Calculated properties

Compound	Symmetry	Case	Theory	Remark	Result
Li2Ta4O11	R-3c	(10-14) face, O (out of TaO2) termination above Li, TaO (out of TaO2) and O, from the bulk band edges	DFT-HSE06	-	surface ionisation energy 7.07 eV
Ag2Cu2TeO6	C2/m	(001) face, half a plane of Ag termination above 2 O, from the bulk band edges	DFT-HSE06	-	surface ionisation energy 4.76 eV
Cs5HF4	I4/m	(110) face, d_slab = 6.7 Å	r2SCAN+D3(BJ)-ATM+SOC	-	surface ionisation energy 3.29 eV
Ga4GeO4	I-4	(100) face	DFT-r2SCAN	-	surface ionisation energy 5.39 eV
CdZnSe2	Pnma	(100) surface, ending in CdSe over Zn, from the bulk band edges	DFT-HSE06	-	surface ionisation energy 6.37 eV
CaMgGe	Pnma	(101) face, CaGe termination above Ca, from the bulk band edges	DFT-HSE06	-	surface ionisation energy 2.91 eV
AgZnAsO4	I-4	(100) face, d_slab = 12.4 Å	r2SCAN+rVV10	-	surface ionisation energy 6.86 eV
Cs2PdH4	P42/mnm	(100) face, H termination above Cs2PdH2, from the bulk band edges	r2SCAN+rVV10	-	surface ionisation energy 4.62 eV
BaVAs2O8	P21/c	(010) face, O termination above O, As and O, from the bulk band edges	DFT-HSE06	-	surface ionisation energy 8.73 eV
Sr3MoN4	C2/c	(001) face, Sr termination above N, from the bulk band edges	DFT-HSE06	-	surface ionisation energy 3.56 eV
BaAgI3	C2/m	(001) face, d_slab = 20.3 Å	optB88-vdW	-	surface ionisation energy 5.48 eV
BaHgGeTe4	Ama2	(110) face	DFT-r2SCAN	-	surface ionisation energy 5.35 eV
Pb2ZrTiO6	P4mm	(110) surface, ending in ZrTiO4 over Pb2O2, from the bulk band edges	DFT-r2SCAN	-	surface ionisation energy 5.29 eV
NdBe2BN3H	P-62c	(0001) face	DFT-r2SCAN	4f levels left out	surface ionisation energy 2.77 eV
SrSc2S4	Pnma	(101) face, S termination above ScS, S and S, from the bulk band edges	DFT-HSE06	-	surface ionisation energy 6.82 eV
CaMoO3	P21/c	(100) face, CaO termination above O, from the bulk band edges	r2SCAN+U	-	surface ionisation energy 2.82 eV
BaB2O4	R3c	(11-20) surface, ending in O over O and 2 Ba, from the bulk band edges	DFT-HSE06	-	surface ionisation energy 6.58 eV
SrYAgSe3	P21/m	(100) face, d_slab = 8.0 Å	DFT-r2SCAN	-	surface ionisation energy 5.67 eV
Sn2PtS6	-	neutral Sn on the S site (next to 3 Sn) in a sheet, supercell of 27 atoms	HSE12	doubtful	ionisation energy 6.30 eV
Ba2Gd(BO3)2Cl	P21/m	(001) face, Ba termination above Cl, from the bulk band edges	DFT-HSE06	-	surface ionisation energy 5.58 eV
BiSnBS4	P21	(10-1) face, SnS termination above 2 S, from the bulk band edges	r2SCAN+rVV10	-	surface ionisation energy 5.31 eV
sulvanite-type Cu3VSe4	-	(111) face, 3 Cu termination above Se, from the bulk band edges	DFT-r2SCAN	-	surface ionisation energy 5.80 eV
Cs2PSe5	P-1	(001) face, Se termination above Cs, from the bulk band edges	DFT-HSE06	-	surface ionisation energy 5.41 eV
stannite Cu2CdSnS4	I-42m	(001) surface	DFT-r2SCAN	-	surface ionisation energy 5.14 eV
TlLaI	R-3m	(0001) face	r2SCAN+rVV10	-	surface ionisation energy 4.16 eV
Mg2CdSe3	Cc	(101) face, Mg2CdSe3 termination above Mg2CdSe3, from the bulk band edges	DFT-HSE06	-	surface ionisation energy 6.70 eV
InSbSe3	Pnma	(001) face	r2SCAN+rVV10	-	surface ionisation energy 5.76 eV
α-RuP4	-	(010) face, d_slab = 11.6 Å	DFT-r2SCAN	-	surface ionisation energy 5.32 eV
orthorhombic BiNbO4	-	(100) face, 2 O termination above NbO2, from the bulk band edges	DFT-r2SCAN	-	surface ionisation energy 6.91 eV
X2-Y2SiO5	C2/c	(001) surface, ending in Y over O and O, from the bulk band edges	DFT-HSE06	-	surface ionisation energy 6.59 eV
InVO4	Pnma	(110) surface	r2SCAN+rVV10	-	surface ionisation energy 7.59 eV
Sr2GeF8	C2/m	(100) face, Sr termination above 3 F, from the bulk band edges	DFT-r2SCAN	-	surface ionisation energy 6.80 eV